Q: What does vdW-DF-C09 give for TiMo2Mn (F-43m, No. 216)?
A: The V/N is 14 Å³ per atom.

Task: estimate the MACE-MPA-0 (machine-learned potential) result for Cu7Co (Fm-3m) (remark: not the ground state).
Answer: formation energy per atom 0.1 eV atom⁻¹

Q: What does DFT-r2SCAN give for Zr5Co6Zn (Immm)?
A: The bare plasma frequency ωpl is 3.04 eV, the root-mean-square Fermi velocity is 3.84 ×10⁵ m/s, the ρ0λ product is 21.9 ×10⁻¹⁶ Ω m², the minimum plasma frequency is 2.72 eV, the max. plasma freq. is 3.19 eV and the ρλ product along the best axis is 19.7 ×10⁻¹⁶ Ω m².

Q: What does DFT-r2SCAN give for La3Ag2Al4 (C2/m) (remark: metallic, and in good metals electrons carry most of the heat)?
A: The B/G is 1.64, the longitudinal speed of sound is 4.50 km/s, the transverse sound velocity is 2.61 km/s, the mean acoustic wave velocity is 2.89 km/s, the θ_Debye is 297 K and the minimum lattice thermal conductivity is 0.64 W m-1 K-1.